1. CsPdBr3 (cesium palladium bromide) (Pm-3m): HSE06+D3 unit cell volume 138.9 Å³, number of formula units Z 1
2. GaBiS4 (gallium bismuth sulfide) (Cmmm): TPSS unit cell volume (Z = 2) 281.6 Å³
3. Au2I3Br (P-1): optB86b-vdW volume of the conventional unit cell 393.5 Å³, number of formula units Z 2
4. B3N2P (P3m1): PET-OMat-S (machine-learned potential) unit cell volume 46.36 Å³, number of formula units Z 1, volume per atom 7.727 Å³